Computed values

Crystal	Space group	System	experiment	Theory	Result
NaSn(C2O4)F·H2O	P-1	free holes	-	HSE06 with spin–orbit coupling	Seebeck coefficient S at T = 900 K and doping concentration 1e+18 cm⁻³ 724 μV/K; Seebeck coefficient S at T = 900 K and doping concentration 1e+19 cm⁻³ 526 μV/K; Seebeck coefficient S at T = 900 K and doping concentration 1e+20 cm⁻³ 327 μV/K; Seebeck coefficient S at T = 900 K and doping concentration 1e+21 cm⁻³ 131 μV/K
Mg2TiO4 (magnesium orthotitanate)	P4122	free holes	-	HSE06 with spin–orbit coupling	(S²σ/τ)_max at T = 300 K 17 ×10¹⁰ W/(m K² s); (S²σ/τ)_max at T = 600 K 21 ×10¹⁰ W/(m K² s); (S²σ/τ)_max at T = 900 K 23 ×10¹⁰ W/(m K² s)
ScSiSr	P4/nmm	-	-	r2SCAN meta-GGA	first-neighbor distance r(Sc–Si) 2.84 angstrom; first-neighbor distance r(Sr–Si) 3.38 angstrom
CdSe4SnZn	I-4	(001) in-plane biaxial strain of -1%	-	r2SCAN meta-GGA	a-axis length 5.783 angstrom; cell parameter along the c axis 11.40 angstrom; density 5.335 g/cm3; nearest-neighbor distance averaged over all atoms 2.507 angstrom; shortest Zn–neighbor distance in the first coordination shell 2.469 angstrom; longest Zn–neighbour distance in the first coordination sphere 2.469 angstrom
BaTiO3	Amm2	+1.8% shear strain between [001] and [010]	BaTiO3 (P4mm): band gap = 3.3 eV (n-type)	HISS+SOC	calculated band gap E_g 4.5 eV
Cu7Mg2Y3	R-3m	-	-	r2SCAN meta-GGA	worst-axis resistivity scaling figure of merit ρ_0 × λ 13.0 ×10⁻¹⁶ Ω m²
CdIn2GeSb3As	Cm	-	-	GGA-PBEsol	G_VRH 21.73 GPa; Hill Young's modulus E_H 56.56 GPa; highest Gamma-point phonon wavenumber of the calculated cell 231.7 1/cm; energy of mixing ΔE_mix (reference states: CdIn2GeAs4 and CdIn2GeSb4, both in space group I-42m) 8.854 meV/atom; ν_H 0.302; longitudinal acoustic velocity (polycrystalline average) 3.664 km s⁻¹
Ir3Pd	I4/mmm	-	-	r2SCAN meta-GGA	nearest-neighbour spacing d(Ir–Ir) 2.72 angstrom; first-neighbor distance r(Ir–Pd) 2.72 angstrom
F4MnZn	P21/c	-	-	r2SCAN with spin–orbit coupling	MAE per unit volume 0.077 MJ/m³; magnetocrystalline energy 0.036 meV per magnetic atom
Al11Ti5	P4mm	-	-	r2SCAN meta-GGA	number of electrons in occupied 3d states per Ti atom 3.1; occupied Ti 3d band center relative to the Fermi level -1.68 eV; number of electrons in occupied 3p states per Al atom 2.2; occupied Al 3p band center relative to the Fermi level -3.77 eV
ClCuHgS	Pbam	-	-	r2SCAN+rVV10	formation energy -0.5 eV per atom
Nb3Se2S2	P63/m	random solid solution	-	r2SCAN meta-GGA	mixing energy 9.8 meV/atom; regular-solution interaction parameter 0.069 eV per shared site; density 5.73 g/cm3; (V − V_Vegard)/V_Vegard 0.1 %
Al8Li2Ni	P4/mmm	-	-	r2SCAN meta-GGA	real part ε_1 of the complex permittivity for 633 nm light -21; absorptive part ε_2 of the complex permittivity for 633 nm light 32
Ca2PI	R-3m	at 600 K	-	r2SCAN+rVV10	lattice thermal conductivity 1.4 W/m-K; lattice thermal conductivity without isotope scattering 1.4 W/m-K; lattice thermal conductivity at a grain size of 100 nm 1.2 W/m-K; thermal diffusivity of the lattice 1.0 mm²/s; constant-volume volumetric heat capacity ρc_v 1.40 MJ/(m³ K); heat-capacity-weighted anharmonic phonon linewidth as a percentage of frequency 4.2
CuIr5Zr6	Immm	-	-	r2SCAN meta-GGA	absorption cross section per unit volume of a small sphere in water from 400 to 700 nm 17 μm²/μm³; absorption cross section per unit volume of a small sphere in water from 700 to 1350 nm 4.9 μm²/μm³
C20H30N2O6P2	P-1	-	-	r2SCAN with spin–orbit coupling	SOC-induced valence-band spin splitting 0.00 meV; linear-in-k valence-band spin-splitting parameter 0.00 eV Å; energy separation of the spin-split conduction bands 0.00 meV; CB spin-splitting coefficient α 0.00 eV Å